Calculated properties

crystal  space group  functional  unit cell volume (hexagonal axes, 9 atoms) [Å³]
TiMoN  R3m, #160  GGA-PBEsol  107.5